Calculations on Co3RhAs4 in #6 with r²SCAN yield an avg. Bader vol. (Co) of 10.7 Å³, an avg. Bader vol. (Rh) of 15.1 Å³ and an avg. Bader vol. (As) of 16.0 Å³.